Compound & Symmetry & Functional & Result \\
\hline
AgP$_{3}$S$_{6}$ & P2/c & HSE06 & calculated least direct gap 2.62 eV; calculated band gap with spin-orbit coupling 2.53 eV \\
PtN2 & Pa-3 & HSE06 & calculated least direct gap 2.92 eV; density 13.54 g/cm³; energy above competing phases 455 meV/atom \\
Na3LiCe3S8 & R-3m & r2SCAN & calculated least direct gap 0.95 eV \\
PbHg$_{2}$O$_{4}$ & Pbam & HSE06 & calculated least direct gap 0.43 eV; density 10.84 g/cm³; energy above competing phases 75 meV/atom \\